Formula; Space group; Theory; Remark; Result
film of Mo₃Ga on 3C-SiC(100); -; r2SCAN with HSE06 band edges; this method failed its lab check; "n-type Schottky barrier height 0.56 eV; p-type Schottky barrier height 1.66 eV"
Cr2XeF10; P-1; r2SCAN+U+rVV10; -; "E_VBM − E_VBM(opposite spin) 0.01 eV; opposite-spin CBM relative to the overall CBM 0.77 eV"